DFT results

We ran r²SCAN on C4Tc2Ti5 [I4/mmm] and found that its conventional cell volume (22 atoms) is 254.8 Å³ and its volume per atom is 11.58 Å³.
We ran GGA-PBEsol on Lu2TaNbO8 [P2] and found that its unit cell volume is 140.7 Å³ and its number of formula units Z is 1.
When Ge3Ni2Pd4 [Amm2] is calculated with GGA-PBEsol, the unit cell volume is 248.4 Å³, the number of formula units Z is 2 and the volume per atom is 13.80 Å³.
We ran AM05 on TlLiZnS2 [I-4m2] and found that its volume of the conventional unit cell is 201.6 Å³ and its number of formula units Z is 2.